- Al4Se3Po2 in C2/m, No. 12: r2SCAN D(E) averaged from about 0.2 eV below to about 0.2 eV above EF 0.262 states/eV per atom
- B2 PdCu in Pm-3m, at 8 GPa: PBEsol D(E) averaged from about 0.2 eV below to about 0.2 eV above EF 0.965 states/eV per atom, mean magnitude of the group velocity on the Fermi surface 3.168 10⁵ m/s
- HgCuAs in P63mc, No. 186: r2SCAN D(E) averaged from about 0.2 eV below to about 0.2 eV above EF 0.335 states/eV per atom
- VPd6In in P4/mmm: PBEsol D(E) averaged from about 0.2 eV below to about 0.2 eV above EF 0.548 states/eV per atom, near-EF spin polarization 24.47 %, GH 81.32 GPa, VRH-averaged elastic modulus E 214.0 GPa, elastic stiffness constant C11 271.7 GPa, elastic stiffness constant C12 159.7 GPa
- In4NP2Sb in Pmm2, No. 25: PBEsol D(E) averaged from about 0.2 eV below to about 0.2 eV above EF 0.215 states/eV per atom
- Ba2Sr4Bi3O2 in I4/mmm, (100) surface, 7.6 Å film: WC D(E) averaged from about 0.2 eV below to about 0.2 eV above EF 0.586 states/eV per atom
- MoTaCN in R-3m, No. 166: TPSS D(E) averaged from about 0.2 eV below to about 0.2 eV above EF 0.384 states/eV per atom
- Ir8Ni in I4/mmm, +0.75% uniaxial strain along [100]: LDA D(E) averaged from about 0.2 eV below to about 0.2 eV above EF 1.093 states/eV per atom
- AgPt5Si in P4/mmm, No. 123: optB88-vdW D(E) averaged from about 0.2 eV below to about 0.2 eV above EF 0.763 states/eV per atom
- Pt7Pb in Fm-3m: LDA D(E) averaged from about 0.2 eV below to about 0.2 eV above EF 1.177 states/eV per atom
- CoLuPO in P4/nmm, No. 129: r²SCAN+SOC D(E) averaged from about 0.2 eV below to about 0.2 eV above EF 0.216 states/eV per atom, maximum local spin moment 0.533 μB, maximum absolute site-resolved orbital moment m_orb 0.008 μB
- Rh8V in I4/mmm, No. 139, at 6 GPa: r2SCAN D(E) averaged from about 0.2 eV below to about 0.2 eV above EF 0.987 states/eV per atom
- Ga3RhY2, (10-10) film, thickness ≈ 14 Å, indices referred to the ordered cell: r2SCAN D(E) averaged from about 0.2 eV below to about 0.2 eV above EF 0.411 states/eV per atom
- AlNi5Se2 in I4/mmm, No. 139, +2.25% biaxial (001) strain at constant perpendicular cell length: TASK D(E) averaged from about 0.2 eV below to about 0.2 eV above EF 0.557 states/eV per atom
- TaTiN in P4/nmm, No. 129: mBEEF D(E) averaged from about 0.2 eV below to about 0.2 eV above EF 0.427 states/eV per atom
- Cu3Sr2Ge in R-3m, No. 166, using the Sr2Pd3Ge cell parameters: vdW-DF-cx D(E) averaged from about 0.2 eV below to about 0.2 eV above EF 0.418 states/eV per atom